compound & space group & functional & remark & result \\
\hline
MnIr$_{2}$Zn & Fm$\bar{3}$m & MS-PBEl & not the ground state & volume of the conventional unit cell (16 atoms) 212.3 Å³; volume per atom 13.27 Å³ \\
IrO(AsO$_{4}$) & P2$_{1}$2$_{1}$2$_{1}$ & r2SCAN+rVV10 & - & unit cell volume 354.5 Å³; number of atoms in the cell 28; volume per atom 12.66 Å³ \\